[r²SCAN+U] AcCrO4 (I41/amd): critical temperature for antiferromagnetic order = 18 K, MFA critical temperature Tc = 26 K, paramagnetic Curie–Weiss temperature = -32 K, energy width of the spin-wave spectrum = 14 meV, maximum magnon velocity = 5.6 km s⁻¹
[r2SCAN] BaAgW₂O₈ (P-1, #2): critical temperature for antiferromagnetic order = 36 K, MFA critical temperature Tc = 136 K, paramagnetic Curie–Weiss temperature = -153 K, energy width of the spin-wave spectrum = 112 meV, maximum magnon velocity = 97 km s⁻¹, minimum spin-wave velocity = 4.1 km s⁻¹
[r2SCAN] LaPdIrO₆ (P-31c, #163): critical temperature for antiferromagnetic order = 48 K, MFA critical temperature Tc = 62 K, paramagnetic Curie–Weiss temperature = 28 K, energy width of the spin-wave spectrum = 22 meV, maximum magnon velocity = 5.5 km s⁻¹, minimum spin-wave velocity = 3.4 km s⁻¹
[r²SCAN+U+rVV10] CoCl2·6H2O (C2/m): critical temperature for antiferromagnetic order = 3.5 K, MFA critical temperature Tc = 5.7 K, paramagnetic Curie–Weiss temperature = -5.9 K, energy width of the spin-wave spectrum = 1.0 meV, maximum magnon velocity = 0.80 km s⁻¹, minimum spin-wave velocity = 0.19 km s⁻¹ [experimental value: Néel temperature = 2.29 K (single crystal, zero field), Curie-Weiss temperature = -3.3 K]
[r²SCAN+U] Na₂NiRhF₈ (Cmmm, #65): critical temperature for antiferromagnetic order = 11 K, MFA critical temperature Tc = 25 K, paramagnetic Curie–Weiss temperature = 15 K, energy width of the spin-wave spectrum = 18 meV, maximum magnon velocity = 1.4 km s⁻¹, minimum spin-wave velocity = 0.54 km s⁻¹
[r²SCAN+rVV10] NaCrGeS₃ (P2₁/m, #11): critical temperature for antiferromagnetic order = 52 K, MFA critical temperature Tc = 136 K, paramagnetic Curie–Weiss temperature = 20 K, energy width of the spin-wave spectrum = 34 meV, maximum magnon velocity = 7.0 km s⁻¹
[r²SCAN+U+rVV10] TlMo₂O₂Cl₇ (P-1, #2): critical temperature for antiferromagnetic order = 8.7 K, MFA critical temperature Tc = 15 K, paramagnetic Curie–Weiss temperature = -3.0 K, energy width of the spin-wave spectrum = 11 meV, maximum magnon velocity = 3.8 km s⁻¹, minimum spin-wave velocity = 1.3 km s⁻¹
[r²SCAN+U+rVV10] CrSn₂F₆ (P-1, #2): critical temperature for antiferromagnetic order = 1.8 K, MFA critical temperature Tc = 2.5 K, paramagnetic Curie–Weiss temperature = -0.54 K, energy width of the spin-wave spectrum = 0.46 meV, maximum magnon velocity = 0.19 km s⁻¹, minimum spin-wave velocity = 0.04 km s⁻¹